At the r²SCAN+rVV10 with HSE06 band edges level, LiCl (100) contacted by MnBi (10-10) (remark: this method failed a lab check: a barrier's change between two metals on one substrate) shows a Schottky barrier to the conduction band of 4.31 eV and a Schottky barrier to the valence band of 3.59 eV.
At the r²SCAN with HSE06 band edges level, TaN on α-Ga2O3(0001) (remark: this method failed its lab check) shows a Schottky barrier to the conduction band of 0.70 eV and a Schottky barrier to the valence band of 3.93 eV.
According to r²SCAN+rVV10 with HSE06 band edges, ZnF2 (110) contacted by Ag (100) (remark: this method failed a lab check: a barrier's change between two metals on one substrate) has a Schottky barrier to the conduction band of 0.909 eV and a Schottky barrier to the valence band of 5.24 eV.
At the r²SCAN+rVV10 with HSE06 band edges level, InGaAs2 (112) [zincblende (110)] contacted by Nb (110) (remark: this method failed a lab check: a barrier's change between two metals on one substrate) shows a Schottky barrier to the conduction band of -0.14 eV and a Schottky barrier to the valence band of 0.70 eV.